DFT results

According to r2SCAN+rVV10 with HSE06 band edges, the tantalum vacancy in Rb2CuTaSe4 in Fddd (remark: further charges may be stable) has a zero phonon line (hole capture at charge -1) of 1.61 eV, a relaxation energy (hole capture at charge -1) of 0.27 eV, a mean phonon energy (hole capture at charge -1) of 19 meV, a lower bound on the Huang Rhys factor (hole capture at charge -1) of 14.2, a classical barrier to nonradiative capture (hole capture at charge -1) of 1.65 eV and an emission peak if radiative (hole capture at charge -1) of 1.34 eV. According to r2SCAN with HSE06 band edges, Mg on In's site in SrIn2O4 in Pnma (site 4c at 0.07 0.25 0.39) has a zero phonon line (electron capture at charge 0) of 2.39 eV, a relaxation energy (electron capture at charge 0) of 1.21 eV, a mean phonon energy (electron capture at charge 0) of 52 meV, a lower bound on the Huang Rhys factor (electron capture at charge 0) of 23.1, a classical barrier to nonradiative capture (electron capture at charge 0) of 0.29 eV and an emission peak if radiative (electron capture at charge 0) of 1.19 eV.